{"formula": "Ba2P2S6", "sg": "P2_1/c, no. 14", "case": "bromine incorporated on the sulfur sublattice, at (0.31, 0.53, 0.25), Wyckoff 4e, for the growth condition that minimizes the defect's E_f", "xc": "r2SCAN+rVV10 with HSE06 band edges", "defect formation energy of the +1 charge state for EF at the valence band edge [eV]": -0.58, "defect formation energy of the 0 charge state for EF at the valence band edge [eV]": 1.54, "defect formation energy of the -1 charge state for EF at the valence band edge [eV]": 3.76}
{"formula": "BaLa2ZnS5", "sg": "I4/mcm, no. 140", "case": "barium antisite on the lanthanum site, at the allowed chemical potentials that minimize its formation energy", "xc": "r2SCAN with HSE06 band edges", "remark": "further charges may be stable", "defect formation energy of the 0 charge state for EF at the valence band edge [eV]": 1.13, "defect formation energy of the -1 charge state for EF at the valence band edge [eV]": 1.40}
{"formula": "wurtzite ZnS", "case": "aluminum incorporated on the zinc sublattice, at the allowed chemical potentials that minimize its formation energy", "xc": "r2SCAN with HSE06 band edges", "defect formation energy of the +1 charge state for EF at the valence band edge [eV]": -1.97, "defect formation energy of the 0 charge state for EF at the valence band edge [eV]": 1.43, "defect formation energy of the -1 charge state for EF at the valence band edge [eV]": 5.13}
{"formula": "Cu2MgTiS4", "sg": "I-42m, no. 121", "case": "sulfur-site vacancy, at the allowed chemical potentials that minimize its formation energy", "xc": "r2SCAN with HSE06 band edges", "defect formation energy of the +2 charge state for EF at the valence band edge [eV]": 1.86, "defect formation energy of the +1 charge state for EF at the valence band edge [eV]": 2.23, "defect formation energy of the 0 charge state for EF at the valence band edge [eV]": 3.70, "defect formation energy of the -1 charge state for EF at the valence band edge [eV]": 5.43}